DFT results

C7H4CuN4O3 (P-1)
functional: r2SCAN+rVV10
unit cell volume: 402.0 Å³
number of formula units Z: 2

V3C2N (Immm)
functional: MACE-MPA-0 (machine-learned potential)
unit cell volume: 107.1 Å³
number of formula units Z: 2

ordered Sr0.5Ca1.5IrAgN (Fmmm)
functional: vdW-DF2
unit cell volume: 858.2 Å³
number of atoms in the cell: 40
volume per atom: 21.46 Å³

N3S20Cl4As (P1)
functional: r2SCAN+D4
unit cell volume (28 atoms): 760.5 Å³
volume per atom: 27.16 Å³

MnYRbTe3 (Cmcm)
functional: r2SCAN+rVV10
unit cell volume: 822.5 Å³
number of formula units Z: 4
volume per atom: 34.27 Å³

SrRbB3O6 (C2221)
functional: r²SCAN
unit cell volume: 724.2 Å³
number of formula units Z: 4

eta-Ni2Ti4O
functional: r2SCAN+D3
unit cell volume: 1409 Å³
number of atoms in the cell: 112

Zr3Mg2N5 (I4/mmm)
functional: r2SCAN+rVV10
unit cell volume: 228.6 Å³
number of atoms in the cell: 20

MgCu2-type Al2Sr
functional: vdW-DF-cx
unit cell volume (24 atoms): 556.4 Å³

MgNiSi (P4/nmm)
functional: r²SCAN
unit cell volume (Z = 2): 89.22 Å³

ordered Ga0.75In0.25N (I4/mmm)
functional: PBEsol
unit cell volume: 164.5 Å³
number of atoms in the cell: 16
volume per atom: 10.28 Å³

W3ScB4 (Amm2)
functional: PBEsol
unit cell volume: 168.6 Å³
number of formula units Z: 2

Rb2IrCl6 (Fm-3m)
functional: r2SCAN+rVV10
unit cell volume: 931.7 Å³
number of atoms in the cell: 36
volume per atom: 25.88 Å³

Sn2PtMn5 (Amm2)
functional: r²SCAN
unit cell volume: 264.8 Å³
number of formula units Z: 2

InPd4LiSi (P4/mmm)
functional: PBEsol
unit cell volume: 105.9 Å³
number of formula units Z: 1

GaLaO3 (Imma)
functional: HSE12
unit cell volume: 233.3 Å³
number of atoms in the cell: 20